Computed values

With DFT-HSE06, we obtain for La2Be2SiO7 (C2/c, monoclinic) a total magnetic moment of 0.00 μB per formula unit.
With r2SCAN+rVV10, we obtain for CdSiSb2 (I-42d) a net moment per formula unit of 0.00 μB.
Calculations on the Ni-Pt compound NiPt (R-3m, rhombohedral) with WC yield a total magnetic moment of 0.94 μB/formula unit.
With DFT-r2SCAN, we obtain for calcium nickel selenide (CaNi3Se4) (Imm2, orthorhombic) a total spin moment of 0.00 μB per formula unit.
With LDA+U, we obtain for hafnium titanium vanadium oxide (HfTi2VO8) (Cm, monoclinic) (remark: another spin order may be lower) a net moment of 1.00 μB/formula unit.
With DFT-r2SCAN, we obtain for calcium hafnium titanium oxide (Ca2HfTiO6) (R3, rhombohedral) a magnetic moment of 0.00 μB per formula unit.
With mTASK, we obtain for Fe2As2O7 (C2/m) (remark: another spin order may be lower) a total magnetic moment of 8.01 μB/formula unit.
With DFT-r2SCAN, we obtain for Na2Be2AsP (P4mm, tetragonal) a net moment of 0.00 μB per formula unit.
Calculations on Ba3GeO4 (R3m, rhombohedral) with DFT-r2SCAN yield a net moment per formula unit of 0.00 μB.
Calculations on Cs2ZnAlAs2Br (I-4m2) with DFT-r2SCAN yield a total spin moment of 0.00 μB/formula unit.
Calculations on Ra2ScSbO6 (Fm-3m, cubic) with DFT-r2SCAN yield a total magnetic moment per formula unit of 0.00 μB.
Calculations on YPaO4 (I41/amd) with DFT-r2SCAN yield a magnetic moment of 0.00 μB/formula unit.
Calculations on MnMo2Al3 (Cmmm) with DFT-PBEsol (remark: not the ground state) yield a total magnetic moment per formula unit of 0.00 μB.
Calculations on Ra2GeS4 (Pnma, orthorhombic) with r2SCAN+rVV10 yield a net magnetic moment of 0.00 μB/formula unit.
Calculations on iron cobalt germanide (FeCoGe2) (Cmmm, orthorhombic) with DFT-r2SCAN yield a net magnetic moment per formula unit of 1.4 μB.
Calculations on titanium tantalum nitride (Ti5Ta2N8) (P-1, triclinic) with DFT-PBEsol yield a total spin moment of 0.00 μB/formula unit.
Calculations on Rb5Au2Bi (I4/mcm) with DFT-r2SCAN yield a magnetic moment per formula unit of 0.00 μB.
With r2SCAN+rVV10, we obtain for copper indium aluminum telluride (CuInAlTe4) (P2_1/m, monoclinic) a magnetic moment per formula unit of 0.00 μB.
With mBEEF, we obtain for Zr4Sn4Fe2CoNi (P4, tetragonal) (remark: another spin order may be lower) a total magnetic moment of 2.92 μB/formula unit.
With PBE0, we obtain for molybdenum fluoride (MoF5) (C2/m, monoclinic) (remark: it relaxed far from the starting structure) a net magnetic moment per formula unit of 0.00 μB.
With DFT-r2SCAN, we obtain for magnesium zinc oxide (Mg3ZnO4) (I4/mmm, tetragonal) a total magnetic moment per formula unit of 0.00 μB.
With DFT-r2SCAN, we obtain for CaIrO3 (R-3) (remark: other calculations of this phase find no net moment) a net moment per formula unit of 1.00 μB.
Calculations on KCOF3 (P2_1/c, monoclinic) with r2SCAN+rVV10 yield a net moment per formula unit of 0.00 μB.
With r2SCAN+U, we obtain for NaVTeO6 (P-421m) a total magnetic moment per formula unit of 0.00 μB.
With DFT-r2SCAN, we obtain for ruthenium germanide (RuGe) (Pnma, orthorhombic) a magnetic moment of 0.00 μB/formula unit.
With DFT-PBEsol, we obtain for the Fe-Au-Zn compound FeAu2Zn (Fm-3m, cubic) (remark: another spin order may be lower) a magnetic moment per formula unit of 2.91 μB.
Calculations on lithium copper phosphide (Li3Cu7P4) (C2/m, monoclinic) with DFT-r2SCAN yield a net magnetic moment of 0.00 μB/formula unit.
With DFT-PBE, we obtain for gadolinium platinum aluminum silicide (Gd2PtAl6Si4) (R-3m, rhombohedral) a magnetic moment of 0.00 μB per formula unit.
With DFT-r2SCAN, we obtain for Ca2Ir3Zn14 (R-3m) a total spin moment per formula unit of 0.00 μB.
With PBEsol+SOC, we obtain for iron cobalt boride (Fe2CoB2) (P4/mbm, tetragonal) a net moment of 4.21 μB/formula unit.
With DFT-r2SCAN, we obtain for iron ruthenium germanide (FeRuGe3) (P-4c2, tetragonal) a magnetic moment per formula unit of 0.00 μB.
Calculations on USbSe (P4/nmm, tetragonal) with DFT-r2SCAN yield a total magnetic moment of 2.80 μB/formula unit.